DFT results

PBE+D3(BJ) run on CuSe (space group P4/nmm, no. 129) finished: unit cell volume = 72.06 Å³, number of formula units Z = 2